Al8Mn4Sc (I4/mmm)
functional: r2SCAN
E_form: -0.34 eV per atom

Mn3RuS6 (R-3)
functional: r2SCAN
E_form: -0.77 eV per atom

Na5H4F (R-3m)
functional: PET-MAD-S 1.6 (machine-learned potential)
E_form: -0.81 eV per atom

CuLaYZn (F-43m)
functional: HSE06
E_form: -0.25 eV per atom

ScTi3Ga4 (Pmma)
functional: r2SCAN
E_form: -0.50 eV per atom

Al6C11Zr7 (R-3m)
functional: r2SCAN
E_form: -0.72 eV per atom

Mn2MoS4Se2 (P3m1)
functional: WC
remark: doubtful: it includes the strain energy of another functional's geometry
E_form: -0.58 eV per atom

CoGeZr2 (P21/m)
functional: PET-OMat-S (machine-learned potential)
E_form: -0.62 eV per atom

MgxZn1−xSiP2 (x = 0.25) (I-42d), random solid solution
functional: r2SCAN
E_form: -0.42 eV per atom

GaTe2Y (R-3m)
functional: HSE06+D3
E_form: -1.09 eV per atom

AuCs8In8Tl3 (R-3c)
functional: r2SCAN+rVV10
E_form: -0.27 eV per atom

Be2Nb2Pt (P4/mbm)
functional: r2SCAN
E_form: -0.53 eV per atom

NP5Rb2 (Fmmm)
functional: r2SCAN+D3(BJ)
E_form: 0.00 eV per atom

La2CoF8 (C2/m)
functional: r2SCAN+U
E_form: -3.86 eV per atom

SnWO4 (Pnna)
functional: r2SCAN
E_form: -2.02 eV per atom
measured: SnWO4 (phase not stated): formation enthalpy -1163 kJ/mol (298 K)

tetragonal MoO4Sr
functional: r2SCANh
E_form: -2.75 eV per atom
measured: formation enthalpy -370 kcal/mol (298 K)

GeSSb4Te6 (P-3m1)
functional: rev-vdW-DF2
E_form: -0.16 eV per atom

AsClSrZn (R-3m)
functional: r2SCAN+rVV10
E_form: -1.56 eV per atom

PbPo (F-43m)
functional: HSE06
E_form: -0.14 eV per atom

Ag3Ga3Y (P21/m)
functional: r2SCAN
E_form: -0.25 eV per atom

F6MnTi (P-1)
functional: PBEsol
E_form: -3.02 eV per atom

Au2Cu (Cmcm)
functional: PBEsol
E_form: -0.03 eV per atom

BiCa2Ge2 (Cmmm)
functional: r2SCAN+rVV10
E_form: -0.66 eV per atom

cubic BaF2, started as C2/m
functional: BLYP
E_form: -4.06 eV per atom
measured: formation enthalpy -1215 kJ/mol (single crystal, 298 K)